Calculated properties

Q: What does DFT (r2SCAN) give for Ba2 O10 P2 U1 (space group C2/m) (remark: doubtful)?
A: The reciprocal of the direction-averaged inverse hole effective mass is 3.070 mₑ.

Task: estimate the DFT (r2SCAN) result for Ga1 Mg1 Sm1 (space group P6̄2m).
Answer: avg. Bader charge (Sm) 1.30 e, avg. Bader charge (Mg) 1.34 e and avg. Bader charge (Ga) -2.64 e

Task: estimate the DFT (r2SCAN) result for Ni8 P2 Pt1 (space group Cm).
Answer: volume-normalised absorption cross-section of a small spherical particle in water over 400–700 nm 18 μm²/μm³ and volume-normalised absorption cross-section of a small spherical particle in water over 700–1350 nm 4.2 μm²/μm³

Q: What does r2SCAN with spin–orbit coupling give for Cu2InAlSe3S (space group P1) (remark: The undoped crystal's own electrons and holes change the coefficient by 10 μV/K or more up to 10¹⁹ per cm³ at 900 K, and the second set's often at heavier doping and lower temperature too. Those values hang on the gap, and on giving electrons and holes the same relaxation time. r2SCAN usually makes a gap too narrow. HSE06 gives these bands a gap of 1.55 eV)?
A: The intrinsic S(600 K) along the σ_max axis is -467 uV/K, the intrinsic S(900 K) along the σ_max axis is -330 uV/K, the undoped Seebeck coefficient along the second-best conducting direction at 600 K is -515 uV/K, the undoped Seebeck coefficient along the second-best conducting direction at 900 K is -340 uV/K, the 600 K undoped thermopower along the axis of third-highest σ is -521 uV/K and the 900 K undoped thermopower along the axis of third-highest σ is -328 uV/K.

Q: What does r2SCAN+rVV10 give for Ag1 Sb1 Sr1 (space group P2₁/m)?
A: The formation energy relative to the convex hull is 44 meV per atom, the cohesive energy Ec is 3.46 eV/atom, the density ρ is 6.53 g/cm3 and the DFT+SOC formation energy is -0.825 eV/atom.

Q: What does DFT (r2SCAN) give for Ga1 Mn1 (space group I4/mmm)?
A: The number of electrons in occupied 3d states per Mn atom is 5.6, the Mn 3d-band center vs. EF (occupied states) is -3.11 eV, the number of electrons in occupied 4s states per Ga atom is 1.2, the Ga 4s-band center vs. EF (occupied states) is -6.33 eV, the number of electrons in occupied 4p states per Ga atom is 2.3 and the Ga 4p-band center vs. EF (occupied states) is -3.36 eV.

Q: What does DFT (r2SCAN) give for Al2 Bi1 Sb1 Te4 (space group P2/m)?
A: The shortest Bi–X distance (X in the first shell) is 3.183 angstrom and the longest Bi bond length in the first coordination shell is 3.262 angstrom.

Q: What does r2SCAN+rVV10 give for Pm-3m ScPt(110) on Fm-3m Na2O(110), fit 4 (remark: this method failed a lab check: work of separation)?
A: The ideal work of separation (W_sep) is 1.74 J m-2.

Task: estimate the r2SCAN+rVV10 result for Mn1 P1 Se3 (space group R3̄).
Answer: formation enthalpy -0.51 eV/atom

Q: What does DFT (r2SCAN) give for Al4 Au3 Ba2 Mg1 (space group P4̄m2)?
A: The avg. Bader charge (Ba) is 1.22 e, the avg. Bader charge (Mg) is 1.37 e, the avg. Bader charge (Au) is -2.32 e and the avg. Bader charge (Al) is 0.79 e.

Task: estimate the Meep, on r2SCAN result for Fe1 P1 Pd1 (space group Pnma).
Answer: 193 nm extinction ratio as a wire-grid polarizer 27.6 dB and wire grid polarizer transmission (193 nm) 28 %

Task: estimate the DFT (r2SCAN) result for G-phase Hf₆Co₁₆Si₇.
Answer: g(EF) 0.39 per eV per atom

Q: What does r2SCAN+rVV10 give for B2 C2 Ca1 (space group I4/mcm)?
A: The phononic thermal conductivity κph parallel to the crystallographic a axis at 300 K from the BTE at the r2SCAN level is 46.66 W/mK, the lattice thermal conductivity along the b axis at 300 K (BTE, r2SCAN) is 46.66 W/mK, the c-axis lattice thermal conductivity at 300 K from the Boltzmann transport equation with r2SCAN is 15.59 W/mK, the thermal-conductivity-weighted median phonon mean free path at 300 K from r2SCAN BTE calculations is 26.2 nm, the lattice contribution to the thermal conductivity at 300 K (directional average, single isotope per element, r2SCAN + BTE) is 40.74 W/mK and the relative weight of four-phonon processes in the scattering of heat-conducting phonons at 300 K (r2SCAN Boltzmann transport) is 7.0 %.

Task: estimate the DFT (r2SCAN) result for Al1 Mn8 Ta3 (space group P3m1).
Answer: 5d-projected local density of states at the Fermi level per eV per tantalum atom 0.57, 3d-projected local density of states at the Fermi level per eV per manganese atom 0.52 and 3p-projected local density of states at the Fermi level per eV per aluminum atom 0.12

Q: What does DFT (r2SCAN) give for wurtzite CdS (space group P63mc) (-1.5% uniaxial strain along [1-100])?
A: The lowest zone-center optical phonon frequency (negative if imaginary) is 41.27 cm^-1.

Task: estimate the DFT (r2SCAN) result for SrScPt (space group P4/nmm).
Answer: number of electrons in occupied 3d states per Sc atom 1.8, Sc 3d-band center vs. EF (occupied states) -2.45 eV, number of electrons in occupied 5d states per Pt atom 9.2 and Pt 5d-band center vs. EF (occupied states) -3.68 eV

Task: estimate the DFT (r2SCAN) result for Al2 S1 Se3 Zn1 (space group P1) (temperature: 300 K).
Answer: lattice thermal conductivity κL 11 W/mK, isotopically pure lattice thermal conductivity 11 W/mK, lattice contribution to the thermal conductivity with 100 nm grains 4.5 W/mK, lattice component of thermal diffusivity 6.7 mm²/s, isochoric heat capacity Cv 1.59 MJ/(m³ K) and anharmonic phonon line width in % of frequency (heat-capacity-weighted average) 0.91

Q: What does DFT (r2SCAN) give for LuThSi2 (space group C2/c)?
A: The formation enthalpy is -0.71 eV/atom.

Task: estimate the hybrid DFT (HSE06) result for Bi1 Ir1 K1 O6 (space group P312).
Answer: theoretical energy gap 1.57 eV

Task: estimate the WC result for Al3 Cu1 Fe2 (space group P4/mmm) (uniaxial [110] strain of +1.5%).
Answer: net spin moment 0.03 μ_B/atom

Task: estimate the r2SCAN+rVV10 result for As1 B1 Ba3 S7 (space group Pnma).
Answer: B-site Vzz 2.47 ×10²¹ V/m², EFG asymmetry (B) 0.14, unsigned quadrupole coupling constant (QCC) of B 2.42 MHz, highest nuclear quadrupole resonance frequency of boron 1.21 MHz, As-site Vzz 1.01 ×10²¹ V/m² and EFG asymmetry (As) 0.90

Q: What does DFT (r2SCAN) give for In2 Rh1 Zr1 (space group Cmcm)?
A: The elastic constant C11 is 135 GPa, the elastic constant C12 is 95.0 GPa, the elastic constant C13 is 96.3 GPa, the elastic constant C22 is 151 GPa, the elastic constant C23 is 84.5 GPa and the elastic constant C33 is 148 GPa.

Task: estimate the DFT (r2SCAN) result for Ca2 Cu2 Mg1 (space group C2/c).
Answer: free-carrier plasma energy without interband screening 4.35 eV, lowest of the three principal unscreened plasma energies 4.11 eV, lowest-energy plasmon 10.49 eV, LSPR quality factor −ε′/ε″ (λ = 633 nm) 1.9, absorptance averaged over the solar spectrum in the opaque limit 22 % and visible light transmission (VLT) through a 10 nm film 47 %

Task: estimate the r2SCAN+rVV10 result for CsPCl6 (space group R-3m).
Answer: number of electrons in occupied 5p states per Cs atom 6.0, occupied Cs 5p band centre relative to the VBM -6.40 eV, number of electrons in occupied 3p states per P atom 2.6, number of electrons in occupied 3p states per Cl atom 5.3 and occupied Cl 3p band centre relative to the VBM -1.99 eV

Task: estimate the DFT (r2SCAN) result for Ag5 Ca4 La1 (space group P4/mmm).
Answer: free-carrier plasma energy without interband screening 4.57 eV, lowest of the three principal unscreened plasma energies 3.91 eV, lowest-energy plasmon 10.22 eV, LSPR quality factor −ε′/ε″ (λ = 633 nm) 0.68, absorptance averaged over the solar spectrum in the opaque limit 31 % and visible light transmission (VLT) through a 10 nm film 45 %

Task: estimate the DFT (r2SCAN) result for Nb3 O24 Sc11 (space group P1) (remark: signs depend on the cell's orientation).
Answer: EO coefficient r21 0.70 pm/V, EO coefficient r11 -0.68 pm/V, EO coefficient r41 -0.57 pm/V, EO coefficient r61 0.48 pm/V, EO coefficient r31 -0.33 pm/V and EO coefficient r42 -0.29 pm/V

Task: estimate the DD-RSH-CAM result for In on Ge's site in Ca3Ge4 (space group P63/m) (site 6h at 0.37 0.06 0.25).
Answer: acceptor ionization energy (0/1−) 0.35 eV and (0/1−) acceptor level below the conduction band 0.24 eV

Q: What does DFT (r2SCAN) give for Hf2 Ni2 Zr3 (space group C2/m)?
A: The elastic constant C46 is -8.8 GPa.

Q: What does hybrid DFT (HSE06) give for the (001) surface of Ag2InGaTe4 (space group I-4) (ending in half a plane of AgGa over 2 Te, from the bulk band edges)?
A: The E_vac − E_CBM is 3.67 eV.

Task: estimate the DFT (r2SCAN) result for sulvanite-type Cu₃VSe₄.
Answer: clamped-ion dielectric permittivity ε(∞) 7.73, ionic part of the relative permittivity 0.41, refractive index (RI) 2.78, Δn 0.000, reflectance in the transparent region below the gap 0.222 and electronic part of the polarisability (αel) 28.7 Å³ per formula unit

Q: What does r2SCAN+rVV10 with HSE06 band edges give for Al on Ge's site in TlLaGeSe4 (space group Pbca) (in the growth that favours it most)?
A: The defect formation energy of the +1 charge state for EF at the valence band edge is 0.92 eV, the defect formation energy of the 0 charge state for EF at the valence band edge is 0.94 eV and the defect formation energy of the -1 charge state for EF at the valence band edge is 1.15 eV.

Task: estimate the DFT (r2SCAN) result for amorphous SiO2/HfO2 with an oxide layer of 75% Pa and 25% Sc (remark: a learned potential made the glass).
Answer: threshold voltage shift -0.150 V, thickness added by the inserted layer 3.03 angstrom and energy relative to the crystalline oxide, normalised per cation 0.198 eV